| formula | symmetry | theory | E_above_hull [meV/atom] | cohesive energy [eV per atom] | Fermi-level density of states [per eV per atom] | Sommerfeld parameter γ from the bare DOS at EF [mJ/(mol K²)] | theoretical density [g/cm3] | spin-orbit-corrected formation energy per atom [eV per atom] |
|---|---|---|---|---|---|---|---|---|
| Hf2MnPt | P4/mmm | r2SCAN | 94 | 6.01 | 0.45 | 4.24 | 14.98 | -0.604 |
| Y10In3Te3 | P-62m | r2SCAN | 14 | 4.31 | 0.45 | 17.1 | 5.94 | -0.863 |